Calculated properties

Compound, Symmetry, Functional, Distance between the nearest indium and arsenic atoms [Å]
rock-salt InAs, Fm-3m, r²SCAN, 2.84